NaHS (sodium hydrosulfide) in P3$_{1}$12 by DFT (r2SCAN) => calculated density 1.61 g/cc, cohesive energy (E$_{coh}$) 2.92 eV per atom; vs observed: NaHS (R-3m): density 1.79 g/cm³ (given as specific gravity)
beta-Mg2P2O7 in C2/m by DFT (r2SCAN) => calculated density 3.15 g/cc, energy above the convex hull of competing phases -20 meV atom⁻¹, cohesive energy (E$_{coh}$) 5.50 eV per atom; vs observed: Mg2P2O7 (monoclinic, P21/c): density 3.058 g/cm³
Sc$_{2}$CF$_{2}$ in P$\bar{3}$m1 by r²SCAN+rVV10 => calculated density 3.82 g/cc, cohesive energy (E$_{coh}$) 6.31 eV per atom
Li$_{3}$Al$_{3}$Sb$_{2}$As$_{2}$ in F$\bar{4}$3m by DFT (r2SCAN) => calculated density 3.72 g/cc, cohesive energy (E$_{coh}$) 3.05 eV per atom
Cs$_{2}$NaSbF$_{6}$ in R3m by DFT (r2SCAN) => calculated density 2.99 g/cc, energy above the convex hull of competing phases 166 meV atom⁻¹, cohesive energy (E$_{coh}$) 3.72 eV per atom
LaSi2 in P6/mmm by DFT (r2SCAN) => calculated density 4.97 g/cc, total DOS at the Fermi energy 0.716 per eV per atom; vs observed: LaSi2 (tetragonal, ThSi2 type, I41/amd): density 5 g/cm³
Li$_{2}$CdSe$_{2}$ in R3m by r²SCAN+rVV10 => calculated density 4.21 g/cc, energy above the convex hull of competing phases 24 meV atom⁻¹, cohesive energy (E$_{coh}$) 3.11 eV per atom
Cs3LiAu4 in Pmmn by DFT (r2SCAN) => calculated density 6.66 g/cc, energy above the convex hull of competing phases 99 meV atom⁻¹, cohesive energy (E$_{coh}$) 2.47 eV per atom